{"formula": "Br6ClGa2Li", "sg": "P2_1, #4", "xc": "r2SCAN+rVV10", "formation energy [eV per atom]": -1.12}
{"formula": "BrClGe", "sg": "Cmc2_1, #36", "xc": "rev-vdW-DF2", "formation energy [eV per atom]": -0.71}
{"formula": "Cs2AgSbCl6 double perovskite", "sg": "Fm-3m", "xc": "r2SCAN+rVV10", "formation energy [eV per atom]": -1.59}
{"formula": "ordered Cd0.5Zn0.5O2H2", "sg": "P2_1, #4", "xc": "r2SCAN+D4", "formation energy [eV per atom]": -1.21}
{"formula": "HORb", "sg": "Cmc2_1, #36", "xc": "r2SCAN", "formation energy [eV per atom]": -1.41, "experiment": "HORb (P21/m): formation enthalpy -98.9 kcal/mol, or -1.43 eV/atom (298 K)"}
{"formula": "Li2O2", "sg": "Immm, #71", "xc": "r2SCAN", "formation energy [eV per atom]": -1.49, "experiment": "Li2O2 (P63/mmc): formation enthalpy -633 kJ/mol, or -1.64 eV/atom (298 K)"}
{"formula": "InAl3Se6", "sg": "Pc", "xc": "r2SCAN", "formation energy [eV per atom]": -0.93}
{"formula": "B2EuNaPt6", "sg": "P6/mmm, #191", "xc": "r2SCAN", "formation energy [eV per atom]": -0.66}